Simulation summary

crystal & space group & system & functional & remark & result \\
\hline
polar orthorhombic HfO2 & - & Ni_i migration, net charge 0 & CCSD(T) embedded in RPA+ & this method missed its lab check & E_m along [0 0 1] 1.02 eV \\
Sb2Se2S & R-3m & - & r²SCAN+rVV10 & - & N(E_F) including spin-orbit coupling 0.001 per eV per atom \\
Fd-3m C (111)/R-3m CuGaO2 (01-12) & - & - & r²SCAN+rVV10 & - & shortest interatomic distance across the interface 1.42 Å \\
Sr12Si3GeO4 & Pm & - & PBEsol & - & energy of mixing ΔE_mix (reference states: Sr3SiO and Sr3GeO, both in space group Pnma) 0.008 meV atom⁻¹ \\
ordered Sr0.5Ca2.5Zn2 & P4/mmm & - & r²SCAN & - & occupation n_3d per Zn atom 10; normalized first moment of the occupied Zn 3d projected density of states about E_F -7.15 eV \\
HfTi2Sb & Cmcm & - & r²SCAN & - & NN Ti–Ti separation 2.79 Å; minimum titanium–antimony bond distance d_min 2.87 Å; minimum hafnium–antimony bond distance d_min 2.91 Å \\
BaNi2Si2 & I4/mmm & - & r²SCAN & - & bare Drude plasma energy 4.87 eV; minimum Drude plasma frequency over polarization directions 3.49 eV; ħω of the lowest plasmon 12.15 eV; plasmonic quality factor −ε_1/ε_2 at 633 nm 0.79; absorptance averaged over the solar spectrum in the opaque limit 44 %; luminous transmittance T_lum for a 10 nm thin film 49 % \\
Mn5SnO8 & C2 & - & r²SCAN+U & - & cell volume per atom 11.9 Å³ per atom \\
Ca5Zr3F22 & P21212 & - & r²SCAN & - & √⟨u_a²⟩ of Ca at 298 K 0.091 Å; rms displacement u_rms of Ca along [010] at T = 298 K 0.087 Å; rms thermal displacement of Ca atoms parallel to c at 298 K 0.096 Å; √⟨u_a²⟩ of Zr at 298 K 0.064 Å; rms displacement u_rms of Zr along [010] at T = 298 K 0.068 Å; rms thermal displacement of Zr atoms parallel to c at 298 K 0.070 Å \\
ordered In0.25Ga0.75N & Cm & H_i center, in the growth that favours it most & r²SCAN with HSE06 band edges & - & formation energy at the VBM for charge state +1 -0.05 eV; formation energy at the VBM for charge state 0 2.11 eV; formation energy at the VBM for charge state -1 4.82 eV \\
BaAg2TiF8 & P2/m & - & r²SCAN & - & length of lattice vector a 4.524 Å; lattice parameter b 7.608 Å; c 5.509 Å; density ρ 4.869 g/cm3; mean nearest-neighbor separation 2.103 Å; β angle of the conventional unit cell 96.07 ° \\
Sc5Ni4Ge4Si2 & Immm & - & r²SCAN & - & σ_abs/V for a small spherical nanoparticle in water at λ = 400–700 nm 13 μm²/μm³; σ_abs/V for a small spherical nanoparticle in water at λ = 700–1350 nm 4.8 μm²/μm³ \\